InScCu2S3Te (space group P1) by r2SCAN -> energy of formation -0.89 eV per atom
NbTa2N3 (space group P-62c) by r2SCAN+SOC -> energy of formation -1.34 eV per atom
ZnYbTlCl7 (space group P-1) by r2SCAN -> energy of formation -1.62 eV per atom
CuHf3Si3 (space group C2/m) by r2SCAN -> energy of formation -0.76 eV per atom
Ga2AuCu6 (space group Immm) by r2SCAN -> energy of formation -0.04 eV per atom
Sr2OPo (space group P4/nmm) by mBEEF -> energy of formation -2.28 eV per atom
NpTl2KBr6 (space group P2_1/c) by r2SCAN+rVV10 -> energy of formation -1.54 eV per atom
Ca2ScHfP4 (space group P2/m) by r2SCAN -> energy of formation -1.40 eV per atom
Hf2TaS4Se2 (space group P3m1) by LDA (remark: doubtful: it includes the strain energy of another functional's geometry) -> energy of formation -1.26 eV per atom
TcGe2 (space group I4/mmm) by r2SCAN -> energy of formation 0.01 eV per atom
Al2IrCo2FeTi2 (space group P-4m2) by r2SCAN -> energy of formation -0.67 eV per atom
AlRh2Sc (space group Fm-3m) by r2SCAN -> energy of formation -1.16 eV per atom
CaAgAsS4 (space group C2) by HSE06 -> energy of formation -0.69 eV per atom
AgPS4 (space group P-1) by r2SCAN+rVV10 -> energy of formation -0.11 eV per atom
Zn2SiSe4 (space group I-42m) by r2SCAN+rVV10 -> energy of formation -0.68 eV per atom
PrAuSb2 (space group P4/nmm) by r2SCAN+rVV10 -> energy of formation -0.81 eV per atom